First-principles data

r2SCAN predicts that Fe2HfGe [Fm-3m] has a volumetric mass density of 11.51 g/cc and an atomization energy per atom of 5.04 eV per atom. When Cl2 Zn1 (phase not stated) is measured, the density is 2.9 g/cm³ (298 K) and the cohesive energy is 789.14 kJ/mol (atomisation enthalpy at 298 K). r2SCAN predicts that Cl2 Zn1 [Pnma, orthorhombic] has a volumetric mass density of 3.57 g/cc, an energy relative to the most stable decomposition products of 58 meV per atom and an atomization energy per atom of 2.68 eV per atom.